Calculated properties

## FeCo2Si (space group Fm-3m)
MACE-MPA-0 (machine-learned potential) results
unit-cell volume: 177.0 Å³
number of formula units Z: 4
volume per atom: 11.07 Å³

## Lu3TlC (space group Pm-3m)
SCAN results
unit-cell volume: 105.2 Å³
number of formula units Z: 1

## Cu2CmO4 (space group I41/a)
r²SCAN+U results
unit-cell volume (28 atoms): 321.2 Å³

## δ-titanium dihydride (space group Fm-3m)
rVV10 results
unit-cell volume (12 atoms): 87.84 Å³

## V3MoO4(AsO4)4 (space group P2)
r²SCAN+rVV10 results
unit-cell volume: 323.7 Å³
number of formula units Z: 1
volume per atom: 11.56 Å³

## Mg3TaN3F (space group Pm-3m)
DFT-PBEsol results
unit-cell volume: 80.88 Å³
number of atoms in the cell: 8

## strontium zirconium selenide (space group Pnma)
r²SCAN+rVV10 results
unit-cell volume (Z = 4): 515.0 Å³

## LiSc2MgZn2Ga4Al14 (space group P4mm)
DFT (r2SCAN) results
unit-cell volume (Z = 1): 394.1 Å³

## AgB (space group R-3m)
rev-vdW-DF2 results
unit-cell volume (hexagonal axes): 148.6 Å³
number of formula units Z: 6

## Tl2SnS3 (space group C2/m)
r²SCAN+rVV10 results
unit-cell volume (Z = 4): 637.4 Å³

## Na4AgAsSe (space group Imma)
DFT (r2SCAN) results
unit-cell volume: 673.7 Å³
number of atoms in the cell: 28

## β-diplatinum silicide
hybrid DFT (HSE06) results
unit-cell volume (Z = 3): 129.6 Å³

## In3GaP4 (space group Pm)
DFT-PBEsol results
unit-cell volume: 191.9 Å³
number of formula units Z: 1
volume per atom: 23.99 Å³

## NaLaMgWO6 (space group Pc)
DFT (r2SCAN) results
unit-cell volume: 239.2 Å³
number of formula units Z: 2

## Eu3MgSi2O8 (space group C2/c)
DFT (r2SCAN) results
unit-cell volume: 712.9 Å³
number of formula units Z: 4

## AsSeBr (space group P21/m)
DFT (LDA) results
unit-cell volume: 147.6 Å³
number of formula units Z: 2

## dititanium nitride (space group P4/mmm)
DFT (r2SCAN) results
unit-cell volume (3 atoms): 36.87 Å³

## PbGa4Te7 (space group P-3m1)
PBE+D3(BJ) results
unit-cell volume: 322.8 Å³
number of atoms in the cell: 12

## potassium tetrafluorogallate (space group P-6)
DFT (r2SCAN) results
unit-cell volume: 275.9 Å³
number of atoms in the cell: 18

## LiPd2Sn (space group Fm-3m)
DFT-PBE results
unit-cell volume (Z = 4): 256.3 Å³
volume per atom: 16.02 Å³

## Li2SrAs2 (space group P21/m)
HSEsol results
unit-cell volume (10 atoms): 199.4 Å³

## C18H16Cl2N4O2S2 (space group P-1)
MACE-MPA-0+D3(BJ) (machine-learned potential) results
remark: doubtful: it relaxed to a cell whose proportions differ from the given one's by over 8%
unit-cell volume: 503.4 Å³
number of atoms in the cell: 44

## CeRhAl4Si2 (space group P4/mmm)
DFT-PBE results
unit-cell volume: 143.0 Å³
number of atoms in the cell: 8

## Ta2Nb4MoW5 (space group Cm)
DFT (r2SCAN) results
unit-cell volume: 401.8 Å³
number of atoms in the cell: 24
volume per atom: 16.74 Å³